First-principles data

When Ba7FeNb4O24V4 (C2, no. 5) is calculated with HSE06, the unit cell volume is 1049 Å³, the number of formula units Z is 2 and the volume per atom is 13.11 Å³.